First-principles data

crystal & space group & system & functional & remark & result \\
\hline
PtRuZr$_{2}$Sb$_{2}$ & I$\bar{4}$2d & - & r2SCAN & - & absolute value of eQV_zz/h at the ruthenium nucleus 6.15 MHz; highest-frequency Ru NQR line 1.85 MHz; zz component of the Sb electric-field-gradient tensor in its principal axis system -10.3 ×10²¹ V/m²; EFG asymmetry (Sb) 0.76; absolute value of eQV_zz/h at the antimony nucleus 135 MHz; highest-frequency Sb NQR line 37.2 MHz \\
In$_{4}$Rh$_{2}$CaBa & Amm2 & - & r2SCAN & - & calculated band gap 0.00 eV \\
Al$_{4}$RuLa & Pmma & - & r2SCAN & - & unscreened plasma frequency 3.51 eV; √⟨v_F²⟩ 4.74 ×10⁵ m/s; ρλ 20.1 ×10⁻¹⁶ Ω m²; lowest free-carrier plasma energy 3.18 eV; largest intraband plasma frequency 4.03 eV; product of bulk resistivity and mean free path (ρ$_{0λ}$) along the optimal axis 15.5 ×10⁻¹⁶ Ω m² \\
amorphous B35C28N27H10 at 2.895 g/cm³ & - & - & r2SCAN with HSE06's shift & a learned potential made the glass; this method failed a lab check: refractive index & real part of the refractive index at 633 nm 2.698 \\
CuGd$_{4}$LiO$_{8}$ & Cmmm & - & r2SCAN shifted to the HSE06 gap & - & refractive index n$_{a}$ at 589 nm 2.35; index of refraction for b-polarized light (589 nm) 2.02; refractive index for 589 nm light polarised parallel to the c-axis 2.35 \\
C$_{10}$H$_{10}$ClFN$_{2}$OS & P$\bar{1}$ & - & r2SCAN+rVV10 & - & electron band mass 8.70 m_0 \\
copper germanium sulfide & Cmc2$_{1}$ & - & r2SCAN & - & 3d-projected electron count per Cu site in the occupied bands 9.7; mean energy of the filled copper 3d states measured from the valence band edge -2.04 eV; 4s-projected electron count per Ge site in the occupied bands 1.3; mean energy of the filled germanium 4s states measured from the valence band edge -10.86 eV; 4p-projected electron count per Ge site in the occupied bands 2.2; 3p-projected electron count per S site in the occupied bands 4.7 \\
Pt$_{2}$YSi$_{2}$ & I4/mmm & - & r2SCAN+rVV10 & - & current spin polarisation (positive for majority spin) 0.00 %; r.m.s. velocity on the Fermi surface 5.78 10⁵ m/s; lowest plasma frequency ω$_{p}$ along any direction 4.77 eV; ρλ product 11.1 10⁻¹⁶ Ω m²; resistivity times electron mean free path along the axis where the product is smallest 8.9 10⁻¹⁶ Ω m²; ρλ along the worst axis 12.6 10⁻¹⁶ Ω m² \\
BiPbAg$_{2}$F$_{8}$ & P$\bar{1}$ & - & r2SCAN & - & size of the spin moment per silver atom with spin-orbit interaction included 0.31 Bohr magnetons; net spin moment μ$_{S}$ from a spin-orbit calculation 0.98 μB per formula unit \\
Ca$_{5}$SrP$_{4}$ & C2/m & - & r2SCAN+rVV10 & has imaginary modes; without LO-TO splitting & highest phonon wavenumber at q = 0 (without LO–TO splitting) 318 cm⁻¹ \\
IrTa & Cmmm & in the unit cell of VIr & MACE-MPA-0 (machine-learned potential) & - & minimum optical phonon frequency ω$_{min}$ at the Γ point (imaginary modes negative) 67.77 cm⁻¹ \\
Al$_{2}$CaSe$_{2}$S$_{2}$ & Cccm & - & r2SCAN & - & absolute value of eQV_zz/h at the sulfur nucleus 7.23 MHz; highest-frequency S NQR line 4.06 MHz \\
Co$_{4}$Mn$_{3}$Sb & I4/mmm & - & r2SCAN & - & density of states at the Fermi energy including spin-orbit interaction 0.41 per eV per atom \\
C17H19NO3 & P21 & - & r2SCAN+rVV10 & - & atomic volume 8.7 A^3/atom \\
irarsite (IrAsS) & P213 & electrons & HSE06 + SOC & - & thermopower S with 1e+18 carriers/cm³ at 300 K -433 μV K⁻¹; thermopower S with 1e+19 carriers/cm³ at 300 K -240 μV K⁻¹; thermopower S with 1e+20 carriers/cm³ at 300 K -94 μV K⁻¹; thermopower S with 1e+21 carriers/cm³ at 300 K -71 μV K⁻¹ \\
CaIn2Te4 & I4/m & - & HSE06 & - & minimum optical phonon frequency ω$_{min}$ at the Γ point (imaginary modes negative) -26.82 cm⁻¹ \\
Zn$_{3}$Co$_{6}$Mo$_{2}$Cr & Cmmm & - & HSE06 & - & calculated band gap 0.00 eV \\
Lu(HSeO3)(SeO3)·2H2O & P212121 & - & r2SCAN+rVV10 shifted to the HSE06 gap & - & refractive index n$_{a}$ at 589 nm 1.80; index of refraction for b-polarized light (589 nm) 1.78; refractive index for 589 nm light polarised parallel to the c-axis 1.76 \\
Sn$_{6}$IrSr$_{2}$ & Amm2 & - & r2SCAN & - & unscreened plasma frequency 3.98 eV; √⟨v_F²⟩ 5.94 ×10⁵ m/s; ρλ 20.5 ×10⁻¹⁶ Ω m²; lowest free-carrier plasma energy 1.62 eV; largest intraband plasma frequency 4.78 eV; product of bulk resistivity and mean free path (ρ$_{0λ}$) along the optimal axis 14.3 ×10⁻¹⁶ Ω m² \\
P$_{8}$Se$_{3}$S & Cm & - & r2SCAN+rVV10 & - & formation energy from the elements -0.04 eV per atom \\
a-Al$_{0.51}$Si$_{0.49}$O$_{x}$N$_{y}$ (N/(N+O) = 0.43) & - & - & r2SCAN+rVV10 & a learned potential made the glass; this method failed its lab check; its conductivities tend to be low & Allen-Feldman thermal conductivity at 300 K 1.29 W/(m K); thermal diffusivity coefficient at 300 K 0.597 mm²/s \\
MgHg2Te3 & Cc & - & HSE06 + SOC & - & S (undoped, 600 K) -463 μV K⁻¹; S (undoped, 900 K) -303 μV K⁻¹ \\
OsCdCl$_{6}$ & R$\bar{3}$ & - & SevenNet-0 (machine-learned potential) & - & formation energy from the elements -0.69 eV per atom \\
PaHgBaBr$_{6}$ & P$\bar{3}$1c & - & r2SCAN+rVV10 & - & calculated minimum direct band gap 1.23 eV; calculated E$_{gap}$ with SO coupling 0.96 eV \\
Cu$_{2}$CaO$_{4}$ & Pmna & - & r2SCAN & - & phonon free energy F$_{ph}$(50 K) 69 meV atom⁻¹; phonon free energy F$_{ph}$(100 K) 68 meV atom⁻¹; phonon free energy F$_{ph}$(200 K) 59 meV atom⁻¹; phonon free energy F$_{ph}$(298 K) 44 meV atom⁻¹; phonon free energy F$_{ph}$(600 K) -39 meV atom⁻¹; phonon free energy F$_{ph}$(1000 K) -204 meV atom⁻¹ \\
Pt$_{2}$SSe & P$\bar{4}$m2 & - & PBEsol & - & G$_{H}$ 27.59 GPa; Hill Young's modulus E$_{H}$ 77.41 GPa; C11 184.2 GPa; C12 60.74 GPa; C13 127.2 GPa \\
Ni$_{8}$Si$_{2}$P & C2/m & - & r2SCAN & - & average Bader charge of Ni -0.10 e; average Bader charge of Si 0.54 e; average Bader charge of P -0.30 e \\
Rb$_{3}$B$_{6}$O$_{10}$Cl & R3m & - & r2SCAN & - & atomic volume 13.8 A^3/atom \\
W$_{3}$Ta & P2/m & - & r2SCAN & - & root-mean-square displacement of tantalum atoms along a at 298 K 0.046 Å; rms vibrational amplitude of Ta in the b direction at 298 K 0.047 Å; 298 K rms displacement ⟨u_c²⟩^(1/2) of tantalum atoms 0.047 Å; root-mean-square displacement of tungsten atoms along a at 298 K 0.048 Å; rms vibrational amplitude of W in the b direction at 298 K 0.047 Å; 298 K rms displacement ⟨u_c²⟩^(1/2) of tungsten atoms 0.047 Å \\
skutterudite Co2Ge3Te3 & R-3 & F on Te's site, site 18f at 0.02 0.18 0.33 & r2SCAN with HSE06 band edges & further charges may be stable & (+1/0) CTL above the VBM 1.08 eV; donor ionization energy (+1/0) 0.02 eV \\
IrCoLaO$_{6}$ & P312 & - & r2SCAN+U shifted to the HSE06 gap & - & calculated E$_{onset}$ − E$_{g}$ 0.07 eV; direct absorption edge (α = 10 μm⁻¹) 2.12 eV; direct absorption coefficient at 589 nm 8.6 per μm; theoretical maximum power conversion efficiency of a 0.5 μm thick solar cell from direct absorption 26.1 % \\
Rh2FeAl & P4/mmm & - & r2SCAN & - & μ_Rh 0.59 Bohr magnetons; μ_Fe 3.43 Bohr magnetons \\